Task: estimate the r2SCAN result for PdTiP (Pnma, no. 62).
Answer: mean Bader basin volume (Ti) 10.2 Å³, mean Bader basin volume (Pd) 16.1 Å³ and mean Bader basin volume (P) 16.8 Å³

Task: estimate the r2SCAN result for ZnPt2Pd (P2_1/m, no. 11).
Answer: mean Bader basin volume (Pd) 15.0 Å³, mean Bader basin volume (Pt) 16.7 Å³ and mean Bader basin volume (Zn) 10.5 Å³

Task: estimate the r2SCAN+U result for VSc2CaO6 (P1, no. 1).
Answer: mean Bader basin volume (Ca) 11.5 Å³, mean Bader basin volume (Sc) 8.5 Å³, mean Bader basin volume (V) 7.1 Å³ and mean Bader basin volume (O) 13.6 Å³

Q: What does r2SCAN give for Tl2B4O5(OH)4·H2O (P-1, no. 2)?
A: The mean Bader basin volume (Tl) is 29.8 Å³, the mean Bader basin volume (H) is 1.8 Å³, the mean Bader basin volume (B) is 1.4 Å³ and the mean Bader basin volume (O) is 16.0 Å³.

Q: What does r2SCAN give for RhNiCaP2 (I4/mmm, no. 139)?
A: The mean Bader basin volume (Ca) is 12.1 Å³, the mean Bader basin volume (Ni) is 12.2 Å³, the mean Bader basin volume (Rh) is 17.0 Å³ and the mean Bader basin volume (P) is 16.9 Å³.

Q: What does r2SCAN give for YMg3Rh (P21/m)?
A: The mean Bader basin volume (Y) is 17.8 Å³, the mean Bader basin volume (Mg) is 15.6 Å³ and the mean Bader basin volume (Rh) is 44.5 Å³.

Task: estimate the r2SCAN result for Rh7V3 (C2/m, no. 12).
Answer: mean Bader basin volume (V) 9.3 Å³ and mean Bader basin volume (Rh) 15.3 Å³

Task: estimate the r2SCAN result for CaCu (Cmcm).
Answer: mean Bader basin volume (Ca) 16.3 Å³ and mean Bader basin volume (Cu) 30.9 Å³

Q: What does r2SCAN give for WHo2Ba3O9 (P-3m1, no. 164)?
A: The mean Bader basin volume (Ba) is 23.5 Å³, the mean Bader basin volume (Ho) is 12.5 Å³, the mean Bader basin volume (W) is 8.5 Å³ and the mean Bader basin volume (O) is 14.1 Å³.

Task: estimate the r2SCAN result for In2GaSn (P4/mmm).
Answer: mean Bader basin volume (In) 24.6 Å³, mean Bader basin volume (Ga) 22.1 Å³ and mean Bader basin volume (Sn) 27.4 Å³

Q: What does r2SCAN give for Sc2Co3Zn (R-3m)?
A: The mean Bader basin volume (Sc) is 11.2 Å³, the mean Bader basin volume (Co) is 16.2 Å³ and the mean Bader basin volume (Zn) is 16.0 Å³.

Task: estimate the r2SCAN+rVV10 result for ULa2Rb3Te6 (C2/m, no. 12).
Answer: mean Bader basin volume (Rb) 30.1 Å³, mean Bader basin volume (La) 24.0 Å³, mean Bader basin volume (U) 25.0 Å³ and mean Bader basin volume (Te) 52.8 Å³

Task: estimate the r2SCAN result for PtBa3O6 (C2/m, no. 12).
Answer: mean Bader basin volume (Ba) 23.8 Å³, mean Bader basin volume (Pt) 11.1 Å³ and mean Bader basin volume (O) 14.4 Å³

Task: estimate the r2SCAN result for NaSbP2S6 (P2_1, no. 4).
Answer: mean Bader basin volume (Na) 10.6 Å³, mean Bader basin volume (Sb) 22.2 Å³, mean Bader basin volume (P) 10.8 Å³ and mean Bader basin volume (S) 30.5 Å³

Q: What does r2SCAN give for Sn7Au2Ba3 (Cmmm, no. 65)?
A: The mean Bader basin volume (Ba) is 27.7 Å³, the mean Bader basin volume (Au) is 28.9 Å³ and the mean Bader basin volume (Sn) is 31.2 Å³.

Task: estimate the r2SCAN result for D88 pentavanadium trisilicide.
Answer: mean Bader basin volume (V) 10.8 Å³ and mean Bader basin volume (Si) 16.9 Å³

Task: estimate the r2SCAN result for Al11V9Ti4 (Cmmm, no. 65).
Answer: mean Bader basin volume (Ti) 12.6 Å³, mean Bader basin volume (V) 14.3 Å³ and mean Bader basin volume (Al) 16.6 Å³

Task: estimate the r2SCAN result for In4PdCa (Pmma, no. 51).
Answer: mean Bader basin volume (Ca) 15.7 Å³, mean Bader basin volume (Pd) 22.3 Å³ and mean Bader basin volume (In) 26.0 Å³

Task: estimate the r2SCAN result for GeO2 (Cc).
Answer: mean Bader basin volume (Ge) 7.9 Å³ and mean Bader basin volume (O) 18.7 Å³

Task: estimate the r2SCAN result for AlPt3Y3 (Cmcm, no. 63).
Answer: mean Bader basin volume (Y) 15.7 Å³, mean Bader basin volume (Pt) 30.9 Å³ and mean Bader basin volume (Al) 10.6 Å³

Q: What does r2SCAN give for Al4Zn3PtLa2 (P-4m2, no. 115)?
A: The mean Bader basin volume (La) is 22.7 Å³, the mean Bader basin volume (Pt) is 30.6 Å³, the mean Bader basin volume (Zn) is 22.9 Å³ and the mean Bader basin volume (Al) is 13.3 Å³.

Q: What does r2SCAN give for W5NbTa4 (P4/mmm, no. 123)?
A: The mean Bader basin volume (Ta) is 14.7 Å³, the mean Bader basin volume (Nb) is 14.2 Å³ and the mean Bader basin volume (W) is 19.0 Å³.

Task: estimate the r2SCAN+rVV10 result for NH4(C2HO4)(C2H2O4)·2H2O (P-1).
Answer: mean Bader basin volume (C) 4.6 Å³, mean Bader basin volume (H) 1.8 Å³, mean Bader basin volume (O) 16.3 Å³ and mean Bader basin volume (N) 15.1 Å³

Q: What does r2SCAN give for YFeRuSi2 (I-4m2)?
A: The mean Bader basin volume (Y) is 14.6 Å³, the mean Bader basin volume (Fe) is 12.9 Å³, the mean Bader basin volume (Ru) is 19.7 Å³ and the mean Bader basin volume (Si) is 16.3 Å³.